Compound & Symmetry & Method & Result \\
\hline
L12 Co$_3$Nb & Pm$\bar{3}$m & MS2 & unit cell volume (4 atoms) 46.81 Å³ \\
CdPbRb$_2$Cl$_6$ & P4/mmm & PET-MAD-S 1.6 (machine-learned potential) & unit cell volume (Z = 1) 323.6 Å³ \\
AgTlCs$_2$Br$_4$ & Cmcm & r2SCAN+rVV10 & unit cell volume (Z = 4) 1180 Å³ \\
Zn$_4$Cu & Cm & r2SCAN meta-GGA & unit cell volume (Z = 2) 143.7 Å³; volume per atom 14.37 Å³ \\
AgCs$_2$SbI$_6$ & P4/mmm & DFT (PBE) & unit cell volume (Z = 1) 455.6 Å³ \\
AcCrOSe2 & C2/m & r2SCAN meta-GGA & unit cell volume (20 atoms) 406.2 Å³ \\
TiAs$_2$ & I4/mcm & r2SCAN meta-GGA & unit cell volume 205.1 Å³; number of atoms in the cell 12; volume per atom 17.09 Å³ \\
CoAl$_{2}$SeO$_{8}$ & Cmmm, orthorhombic & HSE06 hybrid DFT & unit cell volume (Z = 2) 212.0 Å³ \\
Ni$_5$YSi$_3$ & Pnma & r2SCAN meta-GGA & unit cell volume 460.4 Å³; number of atoms in the cell 36 \\
ZrY$_2$CaNaKSb$_2$TeBr$_2$ & P4/nmm & DFT-LDA & unit cell volume 602.6 Å³; number of formula units Z 2 \\
C$_{12}$H$_{16}$N$_6$O$_6$ & P2$_1$/c & r2SCAN+rVV10 & unit cell volume 700.0 Å³; number of formula units Z 2 \\
ScRbO$_2$ & I$\bar{4}$2d & AM05 & unit cell volume 304.5 Å³; number of formula units Z 4; volume per atom 19.03 Å³ \\
TiMg$_2$S$_4$ & Cmmm & rev-vdW-DF2 & unit cell volume 269.1 Å³; number of formula units Z 2 \\
C$_4$H$_{12}$I$_4$N$_2$ & P$\bar{1}$ & DFT (PBEsol) & unit cell volume (Z = 1) 320.7 Å³; volume per atom 14.58 Å³ \\
AlGa & Pm$\bar{3}$m & PET-OMAD-S (machine-learned potential) & unit cell volume 34.16 Å³; number of formula units Z 1 \\
Zr2Ti3WC6 & P4/mmm & r2SCAN meta-GGA & unit cell volume 134.2 Å³; number of atoms in the cell 12; volume per atom 11.18 Å³ \\
Sr3Sb2O & P-62m & r2SCAN meta-GGA & unit cell volume (Z = 2) 352.0 Å³; volume per atom 29.33 Å³ \\
InRu$_2$Sb$_5$ & Cmc2$_1$ & r2SCAN+rVV10 & unit cell volume 697.0 Å³; number of atoms in the cell 32 \\
Ru$_2$ZrScGe$_2$ & P$\bar{6}$2m & DFT (PBE) & unit cell volume (18 atoms) 298.6 Å³ \\
UO2Br2 & Cmce & r2SCAN+rVV10 & unit cell volume (20 atoms) 547.0 Å³ \\
Ti15MoS32 & R-3m & r2SCANh & unit cell volume (hexagonal axes, 144 atoms) 2837 Å³ \\
AgNiMg$_2$ & Fm$\bar{3}$m & PET-OMat-S (machine-learned potential) & unit cell volume (Z = 4) 259.3 Å³ \\
Er$_{2}$CoS$_{4}$ & Fd$\bar{3}$m, cubic & DFT (PBE) & unit cell volume 1276 Å³; number of formula units Z 8 \\
Au3Zn & R-3m & DFT (PBEsol) & unit cell volume (hexagonal axes) 197.6 Å³; number of formula units Z 3 \\